formula, symmetry, method, result
AgHg2AlS4, I-42m, r2SCAN, energy spacing of the two uppermost valence bands 0.09 eV
LaPdAg4, F-43m, r2SCAN, La 5d partial density of states at the Fermi level per eV per La atom 1.84; La 4f partial density of states at the Fermi level per eV per La atom 0.11; Pd 4d partial density of states at the Fermi level per eV per Pd atom 0.13; Ag 4d partial density of states at the Fermi level per eV per Ag atom 0.085